r2SCAN meta-GGA predicts that Sr$_{2}$AgAl$_{7}$ (P4mm) has a bulk modulus B of 62 GPa.
r2SCAN meta-GGA gives Sr2GdRuO6 (I4/m) an average volume of strontium atoms by Bader partitioning of 17.0 Å^3, an average volume of gadolinium atoms by Bader partitioning of 13.7 Å^3, an average volume of ruthenium atoms by Bader partitioning of 9.6 Å^3 and an average volume of oxygen atoms by Bader partitioning of 13.7 Å^3.
r2SCAN+U gives AgCr$_{3}$O$_{9}$ (C222$_{1}$) a bulk resistivity times mean free path along the axis where the product is largest of 199 ×10⁻¹⁶ Ω m² and a transport spin polarisation of 100 %.
PET-OMat-S (machine-learned potential) predicts that Ba$_{2}$Hg$_{3}$Ga (Pmm2) (remark: doubtful: it relaxed to a cell whose proportions differ from the given one's by over 8%) has a lowest q = 0 optical phonon frequency ν$_{opt}$ (minus sign if imaginary) of 32.60 cm^-1.
r2SCAN meta-GGA gives Zr$_{6}$PdAl (I4/mmm) an unscreened free-electron (Drude) plasma energy of 3.13 eV, a minimum principal-axis bare plasma energy ħω_p,min of 2.54 eV, a lowest volume plasmon energy E$_{p}$ of 16.03 eV, a plasmonic quality factor −ε$_{1}$/ε$_{2}$ at 633 nm of 0.25, a solar absorptance at zero transmittance of 37 % and a luminous transmittance T$_{lum}$ for a 10 nm thin film of 23 %.
r2SCAN meta-GGA predicts that Ca$_{2}$Pt$_{3}$ZnSn$_{4}$ (P$\bar{4}$m2) has a formation enthalpy of -0.7 eV/atom.
HISS predicts that uranium nitride chloride (P4/nmm) ([001] axis strained by +3%, remaining dimensions unchanged) has a max. atomic spin moment m$_{s}$ of 1.595 μB.
r2SCAN meta-GGA gives Nb substituting for Cu in 2H-ScCuO2 (P63/mmc) (1 in 8) a lattice parameter along the a axis of 3.217 Å, a lattice constant c of 11.51 Å, a mean dopant-site bond length (CN = 2) of 1.931 Å and a volume change per atom of 1.451 %.